HgCu<sub>2</sub>SiSeS<sub>3</sub> (space group Cm, No. 8)
functional: HSEsol
calculated E<sub>g</sub>^dir: 1.49 eV
ρ: 5.63 g/cc
signed distance to the hull of all other phases (positive above): 18 meV/atom

ZnCdSi<sub>2</sub>As<sub>4</sub> (space group I-4, No. 82), holes in the valence band
functional: HSE06 + spin-orbit coupling
thermopower S with 1e+18 carriers/cm³ at room temperature: 424 μV/K
thermopower S with 1e+19 carriers/cm³ at room temperature: 246 μV/K
thermopower S with 1e+20 carriers/cm³ at room temperature: 120 μV/K
thermopower S with 1e+21 carriers/cm³ at room temperature: 47 μV/K

ScCsGeSe<sub>3</sub> (space group P2<sub>1</sub>/m, No. 11)
functional: r2SCAN+rVV10
mean net atomic charge of Cs from Bader analysis: 0.80 e
mean net atomic charge of Sc from Bader analysis: 1.81 e
mean net atomic charge of Ge from Bader analysis: 0.58 e
mean net atomic charge of Se from Bader analysis: -1.06 e

AgSr<sub>4</sub> (space group Pm-3m, No. 221)
functional: r2SCAN meta-GGA
minimum strontium–silver bond distance d<sub>min</sub>: 3.15 angstrom
nearest-neighbour spacing d(Sr–Sr): 4.45 angstrom

Ag2Au3Zn2 (space group Immm)
functional: r2SCAN meta-GGA
principal EFG component V<sub>zz</sub> at the Ag site: -3.66 ×10²¹ V/m²
principal EFG component V<sub>zz</sub> at the Zn site: -4.38 ×10²¹ V/m²
η<sub>Q</sub>(Zn): 0.38
Zn quadrupolar coupling constant C<sub>Q</sub> (absolute value): 12.9 MHz
highest pure quadrupole resonance frequency of zinc: 3.77 MHz

ScPSe<sub>2</sub>S<sub>2</sub> (space group P-1, No. 2)
functional: r2SCAN+rVV10
exfoliation energy (E<sub>exf</sub>): 16.4 meV Å⁻²
E<sub>exf</sub>: 56 meV/atom
monolayer ionization potential: 6.24 eV
E<sub>vac</sub> − E<sub>CBM</sub> (monolayer): 4.52 eV

CO<sub>2</sub> (carbon dioxide) (space group P2<sub>1</sub>/c, No. 14)
functional: DFT (PBEsol)
calculated E<sub>g</sub> (direct): 6.280 eV

CaFe2O4-type La<sub>2</sub>BaO<sub>4</sub>, neutral vacant Ba site, Ba-rich
functional: r2SCAN meta-GGA
formation enthalpy: 7.51 eV

Sn<sub>2</sub>Be<sub>2</sub>AsP<sub>3</sub> (space group C2, No. 5), holes in the valence band
functional: r2SCAN + spin-orbit coupling
remark: The undoped crystal's own electrons and holes change the coefficient by 10 μV/K or more up to 10¹⁸ per cm³ at 900 K, and the second set's often at heavier doping and lower temperature too. Those values hang on the gap, and on giving electrons and holes the same relaxation time. r2SCAN usually makes a gap too narrow. HSE06 gives these bands a gap of 1.44 eV
(S²σ/τ)_max at room temperature: 9.2 ×10¹⁰ W/(m K² s)
(S²σ/τ)_max at T = 600 K: 32 ×10¹⁰ W/(m K² s)
(S²σ/τ)_max at T = 900 K: 63 ×10¹⁰ W/(m K² s)

HfMoZr4N6 (space group Pm), +2.4% uniaxial strain along [001], other dimensions held
functional: HSE06 hybrid DFT
calculated energy band gap: 0.00 eV

Ag<sub>2</sub>BaKTe<sub>4</sub> (space group I4mm, No. 107)
functional: r2SCAN+rVV10
unscreened Drude plasma frequency ħω_p: 4.46 eV
unscreened plasma energy (minimum over polarisation directions): 0.12 eV
lowest plasmon frequency: 2.11 eV
width of the transparent region above the plasmon frequency: 0.09 eV
fraction of incident sunlight absorbed by an opaque specimen: 51 %
visible transmittance T<sub>vis</sub> at a film thickness of 10 nm: 87 %

GaCs<sub>2</sub>Br<sub>5</sub> (space group I4mm, No. 107)
functional: r2SCAN+rVV10
principal EFG component V<sub>zz</sub> at the Cs site: 3.40 ×10²¹ V/m²
η<sub>Q</sub>(Cs): 0.54
Cs quadrupolar coupling constant C<sub>Q</sub> (absolute value): 0.282 MHz
highest pure quadrupole resonance frequency of cesium: 0.059 MHz
principal EFG component V<sub>zz</sub> at the Ga site: 1.83 ×10²¹ V/m²
η<sub>Q</sub>(Ga): 0.00

PtPd<sub>5</sub>La<sub>6</sub> (space group Immm, No. 71)
functional: r2SCAN meta-GGA
unscreened Drude plasma frequency ħω_p: 4.98 eV
unscreened plasma energy (minimum over polarisation directions): 4.84 eV
lowest plasmon frequency: 10.78 eV
fraction of incident sunlight absorbed by an opaque specimen: 45 %
visible transmittance T<sub>vis</sub> at a film thickness of 10 nm: 24 %
spectral extent of optical hyperbolicity: 0.00 eV

ZnInGaO4 (space group R3m), Nb on Ga's site
functional: r2SCAN with HSE06 band edges
remark: further charges may be stable
E<sub>ZPL</sub> (hole capture, initial charge +1): 2.62 eV
relaxation energy for hole capture in charge state +1: 0.89 eV
average phonon energy ⟨ħω⟩ for hole trapping at a defect of charge +1: 77 meV
Huang–Rhys factor S (lower bound, hole capture, q = +1): 11.5

Tl4N2Br5 (space group C2/m)
functional: r2SCAN+rVV10
principal EFG component V<sub>zz</sub> at the N site: -11.0 ×10²¹ V/m²
η<sub>Q</sub>(N): 0.01
N quadrupolar coupling constant C<sub>Q</sub> (absolute value): 5.46 MHz
highest pure quadrupole resonance frequency of nitrogen: 4.10 MHz

Rh<sub>3</sub>MgC (space group Pm-3m, No. 221)
functional: r2SCAN meta-GGA
volume per atom: 13.1 Å^3/atom